DFT results

| crystal | symmetry | method | result |
|---|---|---|---|
| GaAlBAs3 | C2221 | LDA | unit-cell volume 450.9 Å³; number of atoms in the cell 24 |
| Ga6N2As3Sb | P3m1, trigonal | PBEsol+D3 | unit-cell volume (Z = 1) 235.4 Å³ |
| Fe2PtNi | Cmmm | MACE-MPA-0 (machine-learned potential) | unit-cell volume (Z = 2) 103.3 Å³ |
| TaHgPbSb | P4/nmm, tetragonal | r2SCAN | unit-cell volume 198.9 Å³; number of atoms in the cell 8; volume per atom 24.86 Å³ |
| PtSi3As2 | P1, triclinic | r2SCAN | unit-cell volume (Z = 2) 223.2 Å³ |
| gersdorffite-P213 (NiAsS) | - | r2SCAN | unit-cell volume 182.9 Å³; number of formula units Z 4 |
| monoclinic wolframite-type CuWO4 | P2/c | r2SCAN | unit-cell volume 130.3 Å³; number of formula units Z 2 |
| Na2ZnCo2O5 | Cm, monoclinic | r2SCAN | unit-cell volume (20 atoms) 187.4 Å³ |
| NaMnPuBr6 | P-31c, trigonal | r2SCAN+U+rVV10 | unit-cell volume (18 atoms) 551.9 Å³ |
| Mn2Ga2Sn3Si2 | I4/mmm | r2SCAN | unit-cell volume 324.0 Å³; number of atoms in the cell 18; volume per atom 18.00 Å³ |
| Mo4C3 | Cmmm, orthorhombic | SCAN+rVV10 | unit-cell volume 155.0 Å³; number of atoms in the cell 14 |
| InAl3P3As | P3m1, trigonal | SevenNet-l3i5 (machine-learned potential) | unit-cell volume (8 atoms) 182.5 Å³ |